DFT results

orthorhombic In5Rh6Ta in #65 / r²SCAN / Ta 5d partial density of states at the Fermi level per eV per Ta atom: 0.46 / Rh 4d partial density of states at the Fermi level per eV per Rh atom: 0.39 / In 5s partial density of states at the Fermi level per eV per In atom: 0.023 / In 5p partial density of states at the Fermi level per eV per In atom: 0.19
orthorhombic HfZnBa2S5 in #36, T = 300 K / r²SCAN+rVV10 / lattice thermal conductivity (κl) along [100]: 3.2 W m-1 K-1 / κph ∥ b: 0.94 W m-1 K-1 / κph ∥ c: 1.3 W m-1 K-1
orthorhombic AlTeI in #58 / r²SCAN+rVV10 / magnetic moment: 0.00 μ_B/atom
monoclinic Ac5LaP6 in #12 / HSE06 / calculated minimum direct band gap: 0.67 eV / calculated SOC-corrected band gap: 0.39 eV / calculated SOC-corrected minimum direct gap: 0.44 eV
tetragonal zirconium silicate in #141, T = 300 K / r²SCAN / 3rd-order/2nd-order force ratio in percent for thermal displacements with classical statistics: 12 / 100 × τ_4ph⁻¹/τ_total⁻¹ for heat-carrying modes: 4 / wave-like tunneling share of κL in percent: 2
La2MnCrO6 in P21/c / r²SCAN+U (remark: elastically unstable) / elastic stiffness constant C44: 89.9 GPa / elastic stiffness constant C55: 92.9 GPa / elastic stiffness constant C66: -69.8 GPa / elastic stiffness constant C15: -13.4 GPa / elastic stiffness constant C25: 3.6 GPa / elastic stiffness constant C35: 0.6 GPa
hexagonal molybdenum ditelluride in #187, hole transport / r²SCAN with spin–orbit coupling (remark: The undoped crystal's own electrons and holes change the coefficient by 10 μV/K or more up to 10¹⁹ per cm³ at 900 K, and the second set's often at heavier doping and lower temperature too. Those values hang on the gap, and on giving electrons and holes the same relaxation time. r2SCAN usually makes a gap too narrow. HSE06 gives these bands a gap of 1.17 eV) / S (600 K, doping 1e+18 cm⁻³): 681 uV/K / S (600 K, doping 1e+19 cm⁻³): 488 uV/K / S (600 K, doping 1e+20 cm⁻³): 294 uV/K / S (600 K, doping 1e+21 cm⁻³): 129 uV/K
Na2Ag3Br5 in C2/m / PBEsol / ΔHf: -0.89 eV per atom
Cu3P8S6Cl3 in Pnma / r²SCAN / number of electrons in occupied 3d states per Cu atom: 9.7 / centroid of the occupied Cu 3d PDOS (E_VBM = 0): -1.74 eV / number of electrons in occupied 3p states per P atom: 3.2 / number of electrons in occupied 3p states per S atom: 4.3 / number of electrons in occupied 3p states per Cl atom: 5.6 / centroid of the occupied Cl 3p PDOS (E_VBM = 0): -2.86 eV
tetragonal Pd2Ni2Fe7Re3 in #99 / PBEsol / magnetic moment: 1.11 μ_B/atom
amorphous Al39Sn32Zn29 oxide / r²SCAN+rVV10 (remark: a learned potential made the glass; this method failed its lab check; its conductivities tend to be low) / κAF at room temperature: 0.840 W m-1 K-1 / thermal diffusivity α at room temperature: 0.336 mm²/s
I4/mmm BaO2(001)/Pa-3 FeS2(100) interface / r²SCAN+rVV10 / work of separation W_sep: 0.596 J m-2 / shortest film–substrate distance: 3.07 Å / interfacial dipole: -0.568 eV
Al2VO4 in C2/m / r²SCAN+U / calculated minimum direct band gap: 1.59 eV
NbNiP2 in Pnma / r²SCAN / magnitude of CQ(Ni): 10.5 MHz / highest NQR transition frequency for Ni: 5.63 MHz
rhombohedral AlMo3Nb3Ta in #146 / MACE-MPA-0 (machine-learned potential) / atomic volume: 17.0 Å³/atom
ScCo in Pm-3m / r²SCAN / bulk modulus B: 101 GPa